Ca2PbSrTe4 (P2/m, No. 10) was studied in r2SCAN-L, where its unit cell volume (Z = 1) equals 273.8 Å³. Bi2Cs3K2Li (R-3m, No. 166) was studied in MACE-MPA-0 (machine-learned potential), where its unit cell volume (hexagonal axes) equals 1066 Å³ and its number of formula units Z equals 3. Within DFT-PBEsol, Ge24NiSc4V23 (C2, No. 5) is found to have a unit cell volume (Z = 2) of 1523 Å³ and a volume per atom of 14.64 Å³. Within PET-MAD-S 1.6 (machine-learned potential), La4Cu6ZnCdSn8 (I-42m) is found to have a unit cell volume of 884.5 Å³ and a number of formula units Z of 2. Within DFT-r2SCAN, Pd3Ru (Pm-3m, No. 221) is found to have a unit cell volume of 58.25 Å³, a number of formula units Z of 1 and a volume per atom of 14.56 Å³. Within EAM (force field), L1₂-ordered AgPd3 is found to have a unit cell volume (4 atoms) of 60.68 Å³. InSc2Y (P4/mmm, No. 123) was studied in DFT-r2SCAN, where its unit cell volume equals 100.7 Å³ and its number of formula units Z equals 1. Within r2SCAN+rVV10, K3GaTe3 (P21/c) is found to have a unit cell volume of 1030 Å³ and a number of formula units Z of 4.